Computed values

Calculations on Al<sub>3</sub>Fe<sub>4</sub>V<sub>2</sub> (P-3m1, no. 164) with r2SCAN yield a mean atoms-in-molecules (AIM) charge on V of 0.80 e, a mean atoms-in-molecules (AIM) charge on Fe of -1.30 e and a mean atoms-in-molecules (AIM) charge on Al of 1.20 e.
With r2SCAN, we obtain for IrPt (P4/nmm, no. 129) a mean atoms-in-molecules (AIM) charge on Ir of 0.10 e and a mean atoms-in-molecules (AIM) charge on Pt of -0.10 e.
Calculations on BaY2S4 (Cmcm) with r2SCAN+rVV10 yield a mean atoms-in-molecules (AIM) charge on Ba of 1.48 e, a mean atoms-in-molecules (AIM) charge on Y of 2.03 e and a mean atoms-in-molecules (AIM) charge on S of -1.39 e.
Calculations on CaCo<sub>2</sub>Ge<sub>2</sub> (I4/mmm, no. 139) with r2SCAN yield a mean atoms-in-molecules (AIM) charge on Ca of 1.40 e, a mean atoms-in-molecules (AIM) charge on Co of -0.23 e and a mean atoms-in-molecules (AIM) charge on Ge of -0.47 e.
With r2SCAN+rVV10, we obtain for NiVTe2 (Cmce) a mean atoms-in-molecules (AIM) charge on Ni of -0.26 e, a mean atoms-in-molecules (AIM) charge on V of 1.09 e and a mean atoms-in-molecules (AIM) charge on Te of -0.42 e.
Calculations on PdPt3Au (C2/m) with r2SCAN yield a mean atoms-in-molecules (AIM) charge on Pd of 0.14 e, a mean atoms-in-molecules (AIM) charge on Pt of -0.04 e and a mean atoms-in-molecules (AIM) charge on Au of 0.00 e.
Calculations on As<sub>4</sub>Ca<sub>3</sub>Cu<sub>3</sub>O<sub>16</sub> (C2, no. 5) with r2SCAN+U yield a mean atoms-in-molecules (AIM) charge on Ca of 1.67 e, a mean atoms-in-molecules (AIM) charge on Cu of 1.28 e, a mean atoms-in-molecules (AIM) charge on As of 2.82 e and a mean atoms-in-molecules (AIM) charge on O of -1.26 e.
Calculations on AsF<sub>3</sub>GaH<sub>2</sub>O<sub>4</sub>Rb (C2/c, no. 15) with r2SCAN yield a mean atoms-in-molecules (AIM) charge on Rb of 0.92 e, a mean atoms-in-molecules (AIM) charge on Ga of 2.16 e, a mean atoms-in-molecules (AIM) charge on H of 0.67 e, a mean atoms-in-molecules (AIM) charge on As of 2.87 e, a mean atoms-in-molecules (AIM) charge on O of -1.23 e and a mean atoms-in-molecules (AIM) charge on F of -0.79 e.